First-principles data

## CoTi(PO₄)₂ [P-1]
r2SCAN+U results
phonon free energy at 50 K: 92 meV per atom
phonon free energy at 100 K: 91 meV per atom
phonon free energy at 200 K: 84 meV per atom
phonon free energy at 298 K: 72 meV per atom
phonon free energy at 600 K: 1 meV per atom
phonon free energy at 1000 K: -143 meV per atom

## PdVO₄ [I4₁md]
r2SCAN results
phonon free energy at 50 K: 73 meV per atom
phonon free energy at 100 K: 72 meV per atom
phonon free energy at 200 K: 65 meV per atom
phonon free energy at 298 K: 51 meV per atom
phonon free energy at 600 K: -25 meV per atom
phonon free energy at 1000 K: -181 meV per atom

## BaAlSiH [P3m1]
r2SCAN results
phonon free energy at 50 K: 75 meV per atom
phonon free energy at 100 K: 73 meV per atom
phonon free energy at 200 K: 59 meV per atom
phonon free energy at 298 K: 38 meV per atom
phonon free energy at 600 K: -60 meV per atom
phonon free energy at 1000 K: -244 meV per atom

## AuCrF₆ [R-3]
r2SCAN+U results
phonon free energy at 50 K: 53 meV per atom
phonon free energy at 100 K: 50 meV per atom
phonon free energy at 200 K: 39 meV per atom
phonon free energy at 298 K: 18 meV per atom
phonon free energy at 600 K: -83 meV per atom
phonon free energy at 1000 K: -275 meV per atom

## ordered Rb₀.₅Li₀.₅Cl [Cmcm]
r2SCAN+rVV10 results
phonon free energy at 50 K: 30 meV per atom
phonon free energy at 100 K: 25 meV per atom
phonon free energy at 200 K: 2 meV per atom
phonon free energy at 298 K: -32 meV per atom
phonon free energy at 600 K: -177 meV per atom
phonon free energy at 1000 K: -429 meV per atom

## CaAl₂Sb₂O₇ [R32]
r2SCAN results
phonon free energy at 50 K: 72 meV per atom
phonon free energy at 100 K: 70 meV per atom
phonon free energy at 200 K: 59 meV per atom
phonon free energy at 298 K: 42 meV per atom
phonon free energy at 600 K: -46 meV per atom
phonon free energy at 1000 K: -216 meV per atom

## NaGaH₄ [Cmcm]
r2SCAN results
phonon free energy at 50 K: 133 meV per atom
phonon free energy at 100 K: 131 meV per atom
phonon free energy at 200 K: 120 meV per atom
phonon free energy at 298 K: 103 meV per atom
phonon free energy at 600 K: 25 meV per atom
phonon free energy at 1000 K: -123 meV per atom

## CaPbMnCl6 [P-31c]
r2SCAN+U+rVV10 results
phonon free energy at 50 K: 25 meV per atom
phonon free energy at 100 K: 19 meV per atom
phonon free energy at 200 K: -5 meV per atom
phonon free energy at 298 K: -40 meV per atom
phonon free energy at 600 K: -192 meV per atom
phonon free energy at 1000 K: -454 meV per atom

## Sr2LaBiO6 [P21/c]
r2SCAN results
phonon free energy at 50 K: 49 meV per atom
phonon free energy at 100 K: 46 meV per atom
phonon free energy at 200 K: 32 meV per atom
phonon free energy at 298 K: 9 meV per atom
phonon free energy at 600 K: -100 meV per atom
phonon free energy at 1000 K: -303 meV per atom

## Nd₂O₂Te [I4/mmm]
r2SCAN results
phonon free energy at 50 K: 43 meV per atom
phonon free energy at 100 K: 39 meV per atom
phonon free energy at 200 K: 21 meV per atom
phonon free energy at 298 K: -6 meV per atom
phonon free energy at 600 K: -129 meV per atom
phonon free energy at 1000 K: -349 meV per atom

## NiAs-type AlAs [P6₃/mmc]
r2SCAN results
phonon free energy at 50 K: 35 meV per atom
phonon free energy at 100 K: 32 meV per atom
phonon free energy at 200 K: 16 meV per atom
phonon free energy at 298 K: -11 meV per atom
phonon free energy at 600 K: -135 meV per atom
phonon free energy at 1000 K: -358 meV per atom

## CuS₂O₇ [P-1]
r2SCAN results
phonon free energy at 50 K: 96 meV per atom
phonon free energy at 100 K: 94 meV per atom
phonon free energy at 200 K: 85 meV per atom
phonon free energy at 298 K: 70 meV per atom
phonon free energy at 600 K: -7 meV per atom
phonon free energy at 1000 K: -160 meV per atom